Simulation summary

We ran DFT (PBEsol) on TiW2O6F3 in P3m1 (wavelength: 555, thickness: 200) and found that its reflectance difference between polarizations at 555 nm is 7 points.